First-principles data

WC gives Zr6In2N in Fm-3m a density of states within about 0.2 eV of the Fermi level of 1.163 states/eV per atom.

GGA-PBEsol predicts that Ru3Cu in Pmm2 has a density of states within about 0.2 eV of the Fermi level of 1.194 states/eV per atom, a mean Fermi velocity of 2.913 10⁵ m/s, a shear modulus (Hill average) of 119.6 GPa, a Young's modulus (Hill average) of 316.2 GPa, a Poisson's ratio (Hill average) of 0.322 and a longitudinal speed of sound in a polycrystal of 6.227 km/s.

HSE12s gives a (100) film of TiWCu (about 8 Å thick (on the ordered crystal's own axes), with Pt for the outermost Cu) a density of states within about 0.2 eV of the Fermi level of 0.515 states/eV per atom.

HSE gives WIr in Cmmm a density of states within about 0.2 eV of the Fermi level of 0.572 states/eV per atom and a mean Fermi velocity of 4.709 10⁵ m/s.